DFT results

Crystal & Symmetry & Functional & Result \\
\hline
orthorhombic Mg$_5$Rh$_6$Bi & Cmmm & PBEsol & unit-cell volume 364.2 Å³; number of formula units Z 2 \\
monoclinic ordered SiS$_{0.5}$Te$_{1.5}$ & Cm & HSE06+D3(BJ) & unit-cell volume (12 atoms) 358.0 Å³ \\
monoclinic Li$_2$CdSiSeTe$_3$ & Cm & r²SCAN+rVV10+SOC & unit-cell volume 451.6 Å³; number of formula units Z 2 \\
rhombohedral AuAg & R$\bar{3}$m & EAM (force field) & unit-cell volume (hexagonal axes, Z = 3) 100.6 Å³; volume per atom 16.76 Å³ \\
tetragonal SrRh$_4$Sb$_2$ & P4$_2$/mnm & r2SCAN & unit-cell volume (14 atoms) 265.6 Å³ \\
orthorhombic Sr$_2$SnO$_4$ (distrontium stannate) & Pbam & rigid-ion Morse (force field) & unit-cell volume 211.0 Å³; number of atoms in the cell 14 \\
hexagonal BaCaSn & P6$_3$/mmc & r2SCAN & unit-cell volume (Z = 2) 223.7 Å³; volume per atom 37.29 Å³ \\
InAlWO6 & P-31c & r2SCAN & unit-cell volume 198.4 Å³; number of atoms in the cell 18 \\
cubic ScIr$_2$Al & Fm$\bar{3}$m & r2SCAN & unit-cell volume 238.4 Å³; number of formula units Z 4 \\
orthorhombic Na$_2$TaNbO$_6$ & Amm2 & SevenNet-0+D3(BJ) (machine-learned potential) & unit-cell volume 334.7 Å³; number of formula units Z 2 \\
tetragonal Li$_3$MgPt$_2$H$_{12}$ & P$\bar{4}$m2 & r2SCAN & unit-cell volume 146.0 Å³; number of atoms in the cell 18; volume per atom 8.110 Å³ \\
Hg2ZnTe3 & Cc & Stillinger-Weber (force field) & unit-cell volume (24 atoms) 763.8 Å³ \\